Simulation summary

Task: estimate the DFT-PBE result for Nb2CSi (space group R-3m).
Answer: volume of the conventional unit cell (hexagonal axes, 12 atoms) 171.1 Å³ and volume per atom 14.26 Å³

Q: What does DFT (r2SCAN) give for InZn6Mg (space group P-6m2)?
A: The conventional cell volume (8 atoms) is 132.2 Å³.

Task: estimate the r²SCAN+rVV10 result for Rb3Ta3W13S32 (space group P-6m2).
Answer: unit cell volume 1215 Å³ and number of formula units Z 1

Q: What does DFT (r2SCAN) give for CsTi2P3O10F4 (space group P2/c)?
A: The unit cell volume is 634.4 Å³ and the number of formula units Z is 2.